Computed values

| crystal | symmetry | method | remark | magnetic moment [μB per formula unit] |
|---|---|---|---|---|
| trigonal K2ZnCoH6 | P-3m1 | N12-SX | another spin order may be lower | 1.00 |